Calculated properties

[PBEsol] LaPd5Ag2 (I4/mmm): volume of the conventional unit cell = 267.8 Å³, number of formula units Z = 2
[MEAM (force field)] MnFe5 (P6/mmm): unit cell volume (6 atoms) = 72.25 Å³